Simulation summary

r2SCAN meta-GGA predicts that orthorhombic Fe1 Ni3 Rh1 (space group Cmcm, #63) has a worst-axis ρ0λ of 16.9 ×10⁻¹⁶ Ω m² and a spin polarisation of the current of 52 %.

r2SCAN meta-GGA predicts that rhombohedral Ni3 Ti4 Zn1 (space group R-3m, #166) has a worst-axis ρ0λ of 20.5 ×10⁻¹⁶ Ω m².

r2SCAN+rVV10 predicts that YAg2Sn3Se6 (space group C2/m) has a worst-axis ρ0λ of 42.9 ×10⁻¹⁶ Ω m².

r2SCAN meta-GGA gives YZrPt2 (space group P21/m) a worst-axis ρ0λ of 17.6 ×10⁻¹⁶ Ω m².

r2SCAN meta-GGA predicts that monoclinic Sc4 Se3 Si1 (space group P2/c, #13) has a worst-axis ρ0λ of 25.0 ×10⁻¹⁶ Ω m².

r2SCAN meta-GGA predicts that tetragonal Ge2 Pt1 Sc2 (space group P4/mbm, #127) has a worst-axis ρ0λ of 44.7 ×10⁻¹⁶ Ω m².

r2SCAN meta-GGA predicts that Sr2Ta5O9 (space group P4/mmm) has a worst-axis ρ0λ of 212 ×10⁻¹⁶ Ω m².

r2SCAN meta-GGA predicts that orthorhombic Ag1 Ca3 Sn1 (space group Cmcm, #63) has a worst-axis ρ0λ of 53.3 ×10⁻¹⁶ Ω m².

r2SCAN meta-GGA gives orthorhombic Pd2 Pt3 W1 (space group Cmmm, #65) a worst-axis ρ0λ of 17.0 ×10⁻¹⁶ Ω m².

r2SCAN meta-GGA gives monoclinic In2 La4 S1 (space group C2/m, #12) a worst-axis ρ0λ of 78.5 ×10⁻¹⁶ Ω m².

r2SCAN meta-GGA gives tetragonal Co1 Mg1 Pd6 (space group P4/mmm, #123) a worst-axis ρ0λ of 10.9 ×10⁻¹⁶ Ω m² and a spin polarisation of the current of 22 %.

r2SCAN meta-GGA gives Mg3Zn2Ga (space group Cmmm) a worst-axis ρ0λ of 9.32 ×10⁻¹⁶ Ω m².

r2SCAN meta-GGA predicts that MoMnB2 (space group Amm2) has a worst-axis ρ0λ of 33.2 ×10⁻¹⁶ Ω m².

r2SCAN meta-GGA predicts that orthorhombic Fe1 Ni1 Y1 (space group Imma, #74) has a worst-axis ρ0λ of 15.3 ×10⁻¹⁶ Ω m² and a spin polarisation of the current of 18 %.

r2SCAN meta-GGA gives hexagonal C2 Hf3 S1 (space group P6_3/mmc, #194) a worst-axis ρ0λ of 43.4 ×10⁻¹⁶ Ω m².

r2SCAN meta-GGA gives hexagonal Pt1 Ta1 Zn1 (space group P-62m, #189) a worst-axis ρ0λ of 45.8 ×10⁻¹⁶ Ω m².